{"compound": "monoclinic Pd5Si", "space_group": "C2/m, #12", "method": "PBEsol", "formation energy [eV/atom]": -0.4}
{"compound": "Ca6PdPt5", "space_group": "Cmmm", "method": "r²SCAN", "formation energy [eV/atom]": -0.9}
{"compound": "monoclinic Bi2La", "space_group": "C2/m, #12", "method": "r²SCAN+rVV10", "formation energy [eV/atom]": -0.9}
{"compound": "tetragonal AgPd2Sr5", "space_group": "I4/mcm, #140", "method": "r²SCAN", "formation energy [eV/atom]": -0.4}
{"compound": "orthorhombic O6Pd2PtTc", "space_group": "Cmmm, #65", "method": "r²SCAN+rVV10", "remark": "doubtful: it includes the strain energy of another functional's geometry", "formation energy [eV/atom]": -0.8}
{"compound": "orthorhombic FHMg", "space_group": "Pmn2_1, #31", "method": "r²SCAN", "formation energy [eV/atom]": -2.0}
{"compound": "MoV2N", "space_group": "P4/nmm", "method": "HSE06", "formation energy [eV/atom]": -0.4}
{"compound": "tetragonal As2Sr4Te", "space_group": "I-42d, #122", "method": "r²SCAN+rVV10", "formation energy [eV/atom]": -1.6}
{"compound": "triclinic HN2Zr10", "space_group": "P1, #1", "system": "spin-restricted", "method": "r²SCAN", "formation energy [eV/atom]": -0.7}
{"compound": "Sc2GeSe", "space_group": "R-3m", "method": "rev-vdW-DF2", "formation energy [eV/atom]": -1.3}
{"compound": "monoclinic Ge4Pt2Y3", "space_group": "C2/m, #12", "method": "r²SCAN", "formation energy [eV/atom]": -1.1}
{"compound": "rhombohedral BaGePtSr", "space_group": "R3m, #160", "method": "r²SCAN+SOC", "remark": "doubtful: it includes the strain energy of another functional's geometry", "formation energy [eV/atom]": -0.8}
{"compound": "orthorhombic BMnW", "space_group": "Cmcm, #63", "method": "r²SCAN", "formation energy [eV/atom]": -0.3}
{"compound": "hexagonal CTi2Zr", "space_group": "P6_3/mmc, #194", "method": "r²SCAN", "formation energy [eV/atom]": -0.5}
{"compound": "cubic AuIn4Ni3", "space_group": "Im-3m, #229", "method": "r²SCAN-L", "formation energy [eV/atom]": 0.0}
{"compound": "tetragonal H2Hf3S2", "space_group": "I4_1/acd, #142", "method": "r²SCAN", "formation energy [eV/atom]": -1.0}
{"compound": "cubic Co6La12Sr", "space_group": "Im-3, #204", "method": "r²SCAN", "formation energy [eV/atom]": 0.0}
{"compound": "KPtPaTe3", "space_group": "Cmcm", "method": "r²SCAN+rVV10", "formation energy [eV/atom]": -1.0}
{"compound": "tetragonal GeNbY", "space_group": "P4/nmm, #129", "method": "r²SCAN", "formation energy [eV/atom]": -0.8}
{"compound": "rhombohedral CuGaNiSr", "space_group": "R3m, #160", "method": "SCAN", "formation energy [eV/atom]": -0.4}
{"compound": "Sc2S3", "space_group": "Pbcn", "method": "r²SCAN+rVV10", "formation energy [eV/atom]": -2.1, "observed": "Sc2S3 (Fddd): formation enthalpy -1171.5 kJ/mol, or -2.4284 eV/atom (298 K)"}
{"compound": "Al2STe2", "space_group": "Imm2", "method": "HSE06", "formation energy [eV/atom]": -0.8}
{"compound": "ZnSnAs0.75P1.25", "space_group": "I-42d, #122", "system": "random mixed crystal", "method": "r²SCAN+rVV10", "formation energy [eV/atom]": -0.3}
{"compound": "trigonal Br3Cl4LiNb3Sb", "space_group": "P3m1, #156", "method": "r²SCAN+rVV10", "formation energy [eV/atom]": -1.2}